Simulation summary

## Sn3TeS8 [R-3m, No. 166]
r2SCAN+SOC results
energy separation of the spin-split valence bands: 0.00 meV
spin-splitting parameter α of the valence band: 0.00 eV Å
spin-orbit-induced spin splitting in the conduction band: 0.00 meV
spin-splitting coefficient αCB: 0.00 eV Å

## C8H12O6P2 [P21/c]
r2SCAN+SOC results
energy separation of the spin-split valence bands: 0.00 meV
spin-splitting parameter α of the valence band: 0.00 eV Å
spin-orbit-induced spin splitting in the conduction band: 0.00 meV
spin-splitting coefficient αCB: 0.00 eV Å